## monoclinic Rb2Cu3NpF12 [C2]
r²SCAN+rVV10 results
cell volume V (Z = 2): 557.3 Å³

## orthorhombic V4MoSn [Amm2]
MACE-MPA-0 (machine-learned potential) results
cell volume V (12 atoms): 179.9 Å³
volume per atom: 15.00 Å³

## orthorhombic Mg3HgTe4 [Cmmm]
SevenNet-l3i5 (machine-learned potential) results
cell volume V: 442.9 Å³
number of formula units Z: 2
volume per atom: 27.68 Å³

## rhombohedral BaSrMgPd [R3m]
r²SCAN+SOC results
cell volume V (hexagonal axes): 464.3 Å³
number of atoms in the cell: 12

## hexagonal Ca3Au5 [P-62m]
r2SCAN meta-GGA results
cell volume V (8 atoms): 182.1 Å³

## trigonal ZrTa5C3Ge3 [P3m1]
MACE-MPA-0 (machine-learned potential) results
cell volume V (12 atoms): 209.3 Å³
volume per atom: 17.44 Å³

## G-phase Hf6Co16Ge7
r²SCAN+rVV10 results
cell volume V (116 atoms): 1505 Å³

## monoclinic Ni2AgSn4 [C2/m]
r2SCAN meta-GGA results
cell volume V (14 atoms): 277.6 Å³

## Mg3SSe2 [P3m1]
SevenNet-0 (machine-learned potential) results
cell volume V: 154.0 Å³
number of formula units Z: 1

## monoclinic MgAl3GeN5 [Pm]
r2SCAN meta-GGA results
cell volume V (80 atoms): 872.8 Å³

## rhombohedral InSnTe2 [R-3m]
r2SCAN meta-GGA results
cell volume V (hexagonal axes): 375.0 Å³
number of formula units Z: 3

## tetragonal Pb5Bi2O2 [P4/mmm]
r2SCAN meta-GGA results
cell volume V: 244.4 Å³
number of formula units Z: 1

## Sn4CGe3 [P3m1]
HISS results
cell volume V: 198.2 Å³
number of formula units Z: 1

## Re6Co6As [R-3m]
r2SCAN meta-GGA results
cell volume V (hexagonal axes): 484.4 Å³
number of atoms in the cell: 39

## tetragonal HgAu2Se2 [P4_12_12]
r²SCAN+rVV10 results
cell volume V: 513.0 Å³
number of atoms in the cell: 20

## rock-salt HfC [Fm-3m]
DFT (PBE) results
cell volume V: 100.3 Å³
number of formula units Z: 4
volume per atom: 12.54 Å³

## diamond cubic Si
MEAM (force field) results
cell volume V: 159.8 Å³
number of atoms in the cell: 8
volume per atom: 19.98 Å³

## monoclinic Hf4ZrS10 [C2/m]
rev-vdW-DF2 results
cell volume V: 666.1 Å³
number of formula units Z: 2

## TiAlAs2 [P3m1]
r²SCAN+rVV10 results
cell volume V: 81.56 Å³
number of formula units Z: 1

## rhombohedral ordered CdS0.5Se0.5 [R-3m]
r2SCAN meta-GGA results
cell volume V (hexagonal axes, 12 atoms): 260.5 Å³
volume per atom: 21.71 Å³

## orthorhombic CsPbI3 [Amm2]
DFT (PBEsol) results
cell volume V: 943.0 Å³
number of formula units Z: 4
volume per atom: 47.15 Å³

## ZnAl2SnN4 [Pm]
HSE06 hybrid DFT results
cell volume V: 95.14 Å³
number of formula units Z: 1

## monoclinic SnSSe [C2/m]
MACE-MPA-0+D3(BJ) (machine-learned potential) results
cell volume V (12 atoms): 285.4 Å³

## tetragonal Nb6VZn [I4/mmm]
r²SCAN+SOC results
cell volume V (16 atoms): 272.8 Å³

## PbLaAgSe3 [P21/m]
r2SCAN meta-GGA results
cell volume V (Z = 2): 339.4 Å³

## CoNiAg [P3m1]
SevenNet-0 (machine-learned potential) results
cell volume V: 39.88 Å³
number of formula units Z: 1

## orthorhombic MgHg2 [Fddd]
r2SCAN meta-GGA results
cell volume V: 525.4 Å³
number of atoms in the cell: 24

## monoclinic Ag5In2F12 [C2/m]
r2SCAN meta-GGA results
cell volume V: 580.3 Å³
number of atoms in the cell: 38

## orthorhombic CdAlNO [Pmc2_1]
r2SCAN meta-GGA results
cell volume V (8 atoms): 102.4 Å³
volume per atom: 12.80 Å³

## PdSn [P6/mmm]
MACE-MPA-0 (machine-learned potential) results
cell volume V (6 atoms): 126.8 Å³
volume per atom: 21.14 Å³

## orthorhombic Ti2Al [Cmcm]
r²SCAN+D3(BJ) results
cell volume V: 193.7 Å³
number of atoms in the cell: 12
volume per atom: 16.14 Å³

## Tl4GdTe3 [I4/mcm]
r2SCAN meta-GGA results
cell volume V: 1029 Å³
number of atoms in the cell: 32